Calculated properties

With r²SCAN+rVV10, we obtain for the cubic LaPb3(110)/ε-Cu15Si4(110) interface a work of separation of 2.16 J/m², a shortest distance across of 2.65 Å and a contact potential of -1.15 eV.
With r²SCAN, we obtain for Ta5Nb6Au in Immm a states at Fermi level with spin-orbit coupling of 0.91 per eV per atom.
Calculations on Cu3AgCd2Si2S8 in C2 with r²SCAN yield a formation energy of -0.6 eV per atom.
Calculations on the point defect F_i in SrCaF4 in R-3m with r²SCAN with HSE06 band edges yield a unpaired electrons (charge +1) of 0.00, a unpaired electrons (charge 0) of 1 and a unpaired electrons (charge -1) of 0.00.
With PBE0+SOC, we obtain for In7P2As3Sb2 in R3m (uniaxial ε_[1-100] = -2.25%, ε⊥ = 0) a computed smallest direct gap of 0.349 eV.
Calculations on Rb3UCl7 in Cm with r²SCAN+U yield a computed band gap of 1.8 eV.
Calculations on Er2Ni2In in P4/mbm with r²SCAN yield a colour CIELAB (L*) of 80, a colour CIELAB (a*) of 0.00, a colour CIELAB (b*) of 3 and a colour CIELAB (C*) of 3.
Calculations on Pt2CuSn in P4/mmm with r²SCAN yield a shear modulus of 62 GPa and a Young's modulus of 168 GPa.
Calculations on CaO2 in I4/mmm with r²SCAN yield a quadrupole coupling size (O) of 18.6 MHz and a highest NQR line (O) of 5.58 MHz.
Calculations on KPrSiS4 in P21 with r²SCAN+rVV10 yield an elastic constant (C46) of -0.9 GPa.
Calculations on the (011) facet of Mn8Si2B3 in Pmmn with r²SCAN yield a surface energy of 2.4 J/m².
Calculations on Ba4Mn2PtO10 in Cmce with r²SCAN+U yield an energy above hull of 0.0 meV/atom, a density of 6.86 g/cm³ and a formation energy with spin-orbit coupling of -2.403 eV/atom.
Calculations on Ag2IrF6 in C2/m with r²SCAN (remark: the magnetic order is undecided) yield a largest atomic moment of 0.49 μB, a magnetisation of 0.09 T and a lead of parallel spins over the best other order of 1 meV per magnetic atom.
Calculations on Y3Ni2In4 in P-6 with r²SCAN yield an interband ε2 (3 eV) of 16 and an interband ε2 (5 eV) of 7.1.
With PBEsol, we obtain for YAgSe2 in C2/m a computed band gap of 1.5 eV.
With HSE06, we obtain for SnPbHgO2Cl2 in Cm (remark: doubtful: it includes the strain energy of another functional's geometry) an energy of mixing from Pb2HgO2Cl2 and Sn2HgO2Cl2 in the C2/m structure of -2.860 meV/atom.